Within r2SCAN+rVV10 with HSE06 band edges, the P6₃/mmc PdTe(10-10)/Fd-3m ZnGa₂O₄(110) interface (remark: this method failed a lab check: a barrier's change between two metals on one substrate) is found to have a Schottky barrier Φn of 1.55 eV and a Schottky barrier Φp of 2.87 eV.

In experiments on Cd on GaAs, the Schottky barrier for electrons is 0.82 eV (film, 1e+16 carriers per cm³, MOCVD-grown GaAs, metal deposited in UHV, I-V). Within r2SCAN with HSE06 band edges, a Cd contact on GaAs(110) (remark: this method failed a lab check: a barrier's change between two contacts on one III–V crystal; this method failed a lab check: a barrier's change between two nitrides or other such compounds on Si or Ge) is found to have a Schottky barrier Φn of 0.89 eV and a Schottky barrier Φp of 0.34 eV.

Within r2SCAN+rVV10 with HSE06 band edges, the Fm-3m LaBi(100)/Fm-3m Li₂Te(110) interface (remark: this method failed a lab check: a barrier's change between two metals on one substrate) is found to have a Schottky barrier Φn of 1.12 eV and a Schottky barrier Φp of 1.80 eV.

Within r2SCAN+rVV10 with HSE06 band edges, Fd-3m TiW(110) [bcc (110)] on Cmce BaSiN2(010) (remark: this method failed a lab check: a barrier's change between two metals on one substrate) is found to have a Schottky barrier Φn of 3.69 eV and a Schottky barrier Φp of 0.45 eV.

Within r2SCAN+rVV10 with HSE06 band edges, Pm-3m HoTl(110) on P21 HfZrO4(10-2) [ferroelectric hafnia (210)] (remark: this method failed a lab check: a barrier's change between two metals on one substrate; 4f levels left out) is found to have a Schottky barrier Φn of 1.17 eV and a Schottky barrier Φp of 4.55 eV.

Within r2SCAN+rVV10 with HSE06 band edges, the Fm-3m Ag(100)/Ia-3d Y₃Al₅O₁₂(100) interface, lattice match 3 (remark: this method failed a lab check: a barrier's change between two metals on one substrate) is found to have a Schottky barrier Φn of 2.45 eV and a Schottky barrier Φp of 3.79 eV.

Within r2SCAN with HSE06 band edges, a Hf₃Si₂ contact on β-Ga₂O₃(001) (remark: this method failed its lab check) is found to have a Schottky barrier Φn of -0.06 eV and a Schottky barrier Φp of 4.24 eV.

Within r2SCAN+rVV10 with HSE06 band edges, the TaC(100)/monolayer WSSe (Se side down) junction (remark: this method failed a lab check: a barrier's change between two contacts, against spectra) is found to have a Schottky barrier Φn of 0.451 eV and a Schottky barrier Φp of 1.479 eV.

Within r2SCAN+rVV10 with HSE06 band edges, P4/mmm FePt(001) on F-43m SiGe(110) (remark: this method failed a lab check: a barrier's change between two metals on one substrate) is found to have a Schottky barrier Φn of 0.773 eV and a Schottky barrier Φp of 0.235 eV.

Mg₀.₇Al₀.₃O₁.₁₅ on top of GaSb was studied in r2SCAN with hybrid band edges (remark: a learned potential made the glass; this method failed its lab check), where its ΔEc (Mg₀.₇Al₀.₃O₁.₁₅ relative to GaSb) equals 2.157 eV and its ΔEv (GaSb relative to Mg₀.₇Al₀.₃O₁.₁₅) equals 3.474 eV.

Pt(001) on Y2SiO5(001) (X2 oxyorthosilicate structure) was studied in r2SCAN+rVV10 with HSE06 band edges, where its Schottky barrier Φn equals 4.09 eV.

Within r2SCAN with HSE06 band edges, a PtSi contact on ZnO(000-1) (remark: this method failed its lab check) is found to have a Schottky barrier Φn of 0.25 eV and a Schottky barrier Φp of 2.25 eV.

Within r2SCAN+rVV10 with HSE06 band edges, the ZrSiS/monolayer GaS junction (remark: this method failed a lab check: a barrier's change between two contacts, against spectra) is found to have a Schottky barrier Φn of 1.264 eV and a Schottky barrier Φp of 2.01 eV.

Within r2SCAN+rVV10 with HSE06 band edges, the Fm-3m Ir(110)/P-43m Cu₃VSe₄(110) interface (remark: this method failed a lab check: a barrier's change between two metals on one substrate) is found to have a Schottky barrier Φn of 0.896 eV and a Schottky barrier Φp of 0.800 eV.

Within r2SCAN with HSE06 band edges, a LaIr₅ contact on c-BN(001) (remark: this method failed its lab check) is found to have a Schottky barrier Φn of 3.88 eV and a Schottky barrier Φp of 1.90 eV.

Co(0001) deposited on BN(110) (zinc blende structure) was studied in r2SCAN+rVV10 with HSE06 band edges, where its Schottky barrier Φn equals 3.04 eV.

Bi substituting for Si at the PtSi(001)/Si(001) interface (0.84×10¹⁴ atoms/cm²) was studied in HSE (remark: an idealized interface; the same calculation in r2SCAN failed its lab check), where its n-type SBH equals 0.76 eV and its Schottky barrier height for holes equals 0.39 eV.

Within r2SCAN+rVV10 with HSE06 band edges, Pm-3m Ni3Si(111) on P4/nmm AgLaOS(102) (remark: this method failed a lab check: a barrier's change between two metals on one substrate) is found to have a Schottky barrier Φn of 1.11 eV and a Schottky barrier Φp of 1.28 eV.

an ErBi contact on AlN(000-1) was studied in r2SCAN with HSE06 band edges (remark: this method failed its lab check; 4f levels left out), where its Schottky barrier Φn equals 2.89 eV and its Schottky barrier Φp equals 2.72 eV.

Within r2SCAN with HSE06 band edges, a C₄₉-TiSi₂ contact on Si(001), with interfacial Ge (remark: this method failed a lab check: a barrier's change on adding atoms) is found to have a Schottky barrier Φn of 0.547 eV and a Schottky barrier Φp of 0.572 eV.

O_i at the CoSi₂(001)/Si₀.₅Ge₀.₅(001) interface (1.62×10¹⁴ atoms/cm²) was studied in r²SCAN (remark: an idealized interface; this method failed its lab check), where its n-type SBH equals 0.46 eV and its Schottky barrier height for holes equals 0.14 eV.

Within r2SCAN+rVV10 with HSE06 band edges, the I4/mmm ZrAl₃(101)/Fm-3m ZrO₂(110) interface (remark: this method failed a lab check: a barrier's change between two metals on one substrate) is found to have a Schottky barrier Φn of 0.51 eV and a Schottky barrier Φp of 4.48 eV.

the P6/mmm NdGa₂(0001)/R-3m RbLaS₂(0001) interface was studied in r2SCAN+rVV10 with HSE06 band edges (remark: this method failed a lab check: a barrier's change between two metals on one substrate; 4f levels left out), where its Schottky barrier Φn equals -0.0538 eV and its Schottky barrier Φp equals 3.48 eV.

Within r2SCAN with HSE06 band edges, a Ta contact on Cd₂SeTe(001) (remark: this method failed a lab check: a barrier's change between two contacts on one III–V crystal; this method failed a lab check: a barrier's change between two nitrides or other such compounds on Si or Ge) is found to have a Schottky barrier Φn of 0.24 eV and a Schottky barrier Φp of 0.85 eV.

Within r2SCAN+rVV10 with HSE06 band edges, the Ti₂CCl₂/monolayer ZrS₂ junction (remark: this method failed a lab check: a barrier's change between two contacts, against spectra) is found to have a Schottky barrier Φn of 0.254 eV and a Schottky barrier Φp of 1.732 eV.

Within r2SCAN+rVV10 with HSE06 band edges, Na(110) deposited on SrO-terminated SrTiO₃(001) (cubic perovskite type) is found to have a Schottky barrier Φn of 0.28 eV.

Within HSE, N in place of Si at the interface of CoSi2(001) on Si(001), with half a plane of Co (1.69×10¹⁴ per cm²) (remark: another sort of site lies lower; a lone dopant may differ; an idealized interface; the same calculation in r2SCAN failed its lab check) is found to have an n-type SBH of 0.61 eV and a Schottky barrier height for holes of 0.55 eV.

Within r2SCAN+rVV10 with HSE06 band edges, the P6₃/mmc Er(0001)/P6₃mc AlN(0001)B interface, lattice match 2 (remark: this method failed a lab check: a barrier's change between two metals on one substrate; 4f levels left out) is found to have a Schottky barrier Φn of 1.93 eV and a Schottky barrier Φp of 3.71 eV.

Within r2SCAN+rVV10 with HSE06 band edges, the P6₃/mmc Ti(10-11)/C2/m Lu₂Si₂O₇(010) interface, lattice match 4 (remark: this method failed a lab check: a barrier's change between two metals on one substrate) is found to have a Schottky barrier Φn of 1.84 eV and a Schottky barrier Φp of 4.89 eV.

Within r2SCAN with hybrid band edges, Si₀.₈La₀.₂O₁.₆₃N₀.₁₈ on top of GaN (remark: a learned potential made the glass; this method failed a lab check: barrier for electrons) is found to have a ΔEc (Si₀.₈La₀.₂O₁.₆₃N₀.₁₈ relative to GaN) of 2.979 eV.

Within r2SCAN with HSE06 band edges, an Au₅Sn contact on Ge(111) (remark: this method failed its lab check) is found to have a Schottky barrier Φn of 0.69 eV and a Schottky barrier Φp of -0.03 eV.

a Zr₅Si₃ contact on Si(111), with interfacial P was studied in r2SCAN with HSE06 band edges (remark: this method failed its lab check), where its Schottky barrier Φn equals 0.48 eV and its Schottky barrier Φp equals 0.64 eV.